DFT results

TiInSeS (R3m, rhombohedral) by MACE-MPA-0 (machine-learned potential) -> volume of the unit cell (hexagonal axes, 12 atoms) 261.0 Å³, volume per atom 21.75 Å³
Mg4Hg4TeSSe6 (Cm, monoclinic) by DFT (PBEsol) -> unit cell volume 889.5 Å³, number of atoms in the cell 32, volume per atom 27.80 Å³
ScCoTiSi2 (C2/m) by MACE-MPA-0 (machine-learned potential) -> conventional cell volume (Z = 4) 296.0 Å³, volume per atom 14.80 Å³
B1 SrTe by r2SCAN+D3 -> unit-cell volume 295.7 Å³, number of formula units Z 4
W2Si (Fddd) by DFT (r2SCAN) -> volume of the unit cell 691.2 Å³, number of formula units Z 16, volume per atom 14.40 Å³
Ba3C (P6_3/mcm, hexagonal) by PBE+D3(BJ) -> volume of the unit cell (8 atoms) 356.9 Å³
Pb2SnBr6 (C2/m, monoclinic) by r2SCAN+rVV10 -> cell volume V (Z = 2) 571.1 Å³, volume per atom 31.73 Å³
TlCaVO4 (Pnma, orthorhombic) by DFT (r2SCAN) -> volume of the conventional unit cell 413.6 Å³, number of atoms in the cell 28
NiVSe2 (P2/c, monoclinic) by DFT (r2SCAN) -> unit cell volume (8 atoms) 138.2 Å³
V2MoSe2Te4 (P3m1, trigonal) by rev-vdW-DF2 -> volume of the unit cell 217.5 Å³, number of formula units Z 1, volume per atom 24.17 Å³
Th4Rh4PbSn (P4/m, tetragonal) by DFT (r2SCAN) -> unit cell volume (Z = 1) 231.1 Å³
double perovskite Ba2LuSbO6 by DFT (PBEsol) -> conventional cell volume 578.6 Å³, number of atoms in the cell 40
Lu4Hf3S12 (C2/m) by r2SCAN+D4 -> volume of the unit cell (Z = 2) 887.7 Å³, volume per atom 23.36 Å³
NiFe3O6 (R3, rhombohedral) by r2SCAN+U -> cell volume (hexagonal axes) 299.1 Å³, number of atoms in the cell 30
Cs3RbPb5Po(CO3)4F4 (R3m) by DFT (r2SCAN) -> unit-cell volume (hexagonal axes, Z = 3) 1736 Å³
YSF (P63/mmc) by DFT (r2SCAN) -> unit-cell volume (Z = 4) 236.9 Å³